At the r2SCAN level, InSnSb (P3m1) shows an elastic constant C13 of 28.07 GPa, an elastic constant C33 of 56.58 GPa, an elastic constant C44 of 28.45 GPa, a Poisson's ratio (Hill average) of 0.240, a longitudinal speed of sound in a polycrystal of 3.227 km/s and a transverse speed of sound in a polycrystal of 1.887 km/s.
According to PBEsol, trigonal YBiO₂S (P3m1, trigonal) has an elastic constant C13 of 85.35 GPa, an elastic constant C33 of 183.8 GPa, an elastic constant C44 of 68.61 GPa, a Poisson's ratio (Hill average) of 0.301, a longitudinal speed of sound in a polycrystal of 5.182 km/s and a transverse speed of sound in a polycrystal of 2.767 km/s.
According to r2SCAN, tetragonal Hf₆VCrMn₈ (I4/mmm, tetragonal) (with the lattice vectors of Ti₆VCrMn₈) (remark: doubtful) has an elastic constant C13 of 177.6 GPa, an elastic constant C33 of 480.6 GPa, an elastic constant C44 of 83.27 GPa, a largest spin moment on one atom of 1.701 μB, a Poisson's ratio (Hill average) of 0.326 and a longitudinal speed of sound in a polycrystal of 5.602 km/s.
According to PBEsol, hexagonal LaPdSi (P-6m2, hexagonal) has an elastic constant C13 of 78.13 GPa, an elastic constant C33 of 101.0 GPa, an elastic constant C44 of 21.71 GPa, a Drude plasma energy (mean over directions) of 4.243 eV, a Drude plasma energy (in the basal plane) of 4.857 eV and a Drude plasma energy (along c) of 2.613 eV.
According to PBEsol, In2PbCl6 (R3) has an elastic constant C13 of 6.96 GPa, an elastic constant C33 of 16.53 GPa, an elastic constant C44 of 7.15 GPa, a Poisson's ratio (Hill average) of 0.309, a longitudinal speed of sound in a polycrystal of 1.857 km/s and a transverse speed of sound in a polycrystal of 0.976 km/s.
According to HSE06, Rb2SnBr2I2 (I4/mmm) (on the lattice of Rb2GeBr2I2) has an elastic constant C13 of 9.12 GPa, an elastic constant C33 of 33.26 GPa, an elastic constant C44 of 1.98 GPa and a Poisson's ratio (Hill average) of 0.361.
According to PBEsol, tetragonal Pt₄Ni₆LiAu (I4/mmm, tetragonal) has an elastic constant C13 of 162.5 GPa, an elastic constant C33 of 253.7 GPa, an elastic constant C44 of 119.7 GPa, a largest spin moment on one atom of 0.666 μB, a Poisson's ratio (Hill average) of 0.303 and a longitudinal speed of sound in a polycrystal of 4.755 km/s.
According to r2SCAN, rhombohedral Mg₂Zn₅S₇ (R3m, rhombohedral) has an elastic constant C13 of 43.19 GPa, an elastic constant C33 of 136.2 GPa, an elastic constant C44 of 23.62 GPa, a Poisson's ratio (Hill average) of 0.320, a longitudinal speed of sound in a polycrystal of 5.657 km/s and a transverse speed of sound in a polycrystal of 2.912 km/s.
According to optB88-vdW, rhombohedral AgLaTe₂ (R-3m, rhombohedral) has an elastic constant C13 of 39.56 GPa, an elastic constant C33 of 61.56 GPa, an elastic constant C44 of 12.40 GPa, a Poisson's ratio (Hill average) of 0.377, a longitudinal speed of sound in a polycrystal of 3.201 km/s and a transverse speed of sound in a polycrystal of 1.422 km/s.
At the PBEsol+SOC level, tetragonal PbAl₂S₄ (I422, tetragonal) shows an elastic constant C13 of 23.24 GPa, an elastic constant C33 of 127.0 GPa, an elastic constant C44 of 25.17 GPa, a Poisson's ratio (Hill average) of 0.268, a longitudinal speed of sound in a polycrystal of 4.278 km/s and a transverse speed of sound in a polycrystal of 2.409 km/s.
At the PBEsol level, tetragonal NaHgSbS₄ (I-4, tetragonal) shows an elastic constant C13 of 14.32 GPa, an elastic constant C33 of 18.12 GPa, an elastic constant C44 of 4.95 GPa, a Poisson's ratio (Hill average) of 0.394, a longitudinal speed of sound in a polycrystal of 2.313 km/s and a transverse speed of sound in a polycrystal of 0.966 km/s.
According to HSE06, tetragonal CaLaSe₂ (P4/mmm, tetragonal) has an elastic constant C13 of 19.62 GPa, an elastic constant C33 of 146.5 GPa, an elastic constant C44 of 24.41 GPa, a Poisson's ratio (Hill average) of 0.259, a longitudinal speed of sound in a polycrystal of 4.669 km/s and a transverse speed of sound in a polycrystal of 2.664 km/s.
According to PBEsol, rhombohedral CaPdAgZn (R3m, rhombohedral) has an elastic constant C13 of 28.84 GPa, an elastic constant C33 of 58.07 GPa, an elastic constant C44 of 19.95 GPa, a Poisson's ratio (Hill average) of 0.298, a longitudinal speed of sound in a polycrystal of 3.673 km/s and a transverse speed of sound in a polycrystal of 1.970 km/s.
According to r2SCAN, D022 MoNi3 (I4/mmm) has an elastic constant C13 of 201.3 GPa, an elastic constant C33 of 354.8 GPa, an elastic constant C44 of 146.3 GPa, a Poisson's ratio (Hill average) of 0.322, a longitudinal speed of sound in a polycrystal of 6.340 km/s and a transverse speed of sound in a polycrystal of 3.246 km/s.
According to PBEsol, tetragonal CsRb₃Se₂ (P-4m2, tetragonal) has an elastic constant C13 of 9.56 GPa, an elastic constant C33 of 25.58 GPa, an elastic constant C44 of 5.34 GPa, a Poisson's ratio (Hill average) of 0.314, a longitudinal speed of sound in a polycrystal of 2.587 km/s and a transverse speed of sound in a polycrystal of 1.347 km/s.
According to r2SCAN, Co2NiAl2 (R3m) has an elastic constant C13 of 69.36 GPa, an elastic constant C33 of 340.3 GPa, an elastic constant C44 of 70.43 GPa, a largest spin moment on one atom of 1.538 μB, a Poisson's ratio (Hill average) of 0.291 and a longitudinal speed of sound in a polycrystal of 6.220 km/s.
According to HSE06, LaYAuZn (P4mm) has an elastic constant C13 of 46.51 GPa, an elastic constant C33 of 93.73 GPa, an elastic constant C44 of 27.62 GPa, a Poisson's ratio (Hill average) of 0.304, a longitudinal speed of sound in a polycrystal of 3.526 km/s and a transverse speed of sound in a polycrystal of 1.871 km/s.
At the PBEsol level, Ir2CoAl4 (P4/mmm) (on the lattice of Cu2CoAl4) shows an elastic constant C13 of 189.5 GPa, an elastic constant C33 of 286.9 GPa, an elastic constant C44 of 95.05 GPa, a largest spin moment on one atom of 0.250 μB, a Poisson's ratio (Hill average) of 0.343 and a longitudinal speed of sound in a polycrystal of 5.820 km/s.
At the LDA level, tetragonal Sc₂TeS (P4/mmm, tetragonal) shows an elastic constant C13 of 21.83 GPa, an elastic constant C33 of 231.8 GPa, an elastic constant C44 of 19.45 GPa, a Poisson's ratio (Hill average) of 0.300, a longitudinal speed of sound in a polycrystal of 5.358 km/s and a transverse speed of sound in a polycrystal of 2.864 km/s.
At the rVV10 level, trigonal Zr₂Sn₂S₇Se (P3m1, trigonal) shows an elastic constant C13 of 13.50 GPa, an elastic constant C33 of 37.53 GPa, an elastic constant C44 of 9.33 GPa and a Poisson's ratio (Hill average) of 0.254.
According to PBEsol, MgVCl6 (R-3) has an elastic constant C13 of 20.07 GPa, an elastic constant C33 of 68.50 GPa, an elastic constant C44 of 25.59 GPa, a largest spin moment on one atom of 1.018 μB, a Poisson's ratio (Hill average) of 0.207 and a longitudinal speed of sound in a polycrystal of 4.543 km/s.
According to HSE06, FeCo2PtN (P4/mmm) has an elastic constant C13 of 96.03 GPa, an elastic constant C33 of 317.5 GPa, an elastic constant C44 of 78.41 GPa, a largest spin moment on one atom of 3.343 μB, a Poisson's ratio (Hill average) of 0.276 and a longitudinal speed of sound in a polycrystal of 5.232 km/s.
At the PBEsol level, rhombohedral GaAl₆As₅P₂ (R3m, rhombohedral) shows an elastic constant C13 of 39.51 GPa, an elastic constant C33 of 148.5 GPa, an elastic constant C44 of 36.72 GPa, a Poisson's ratio (Hill average) of 0.267, a Vickers hardness (empirical estimate) of 6.319 GPa and a longitudinal speed of sound in a polycrystal of 6.060 km/s.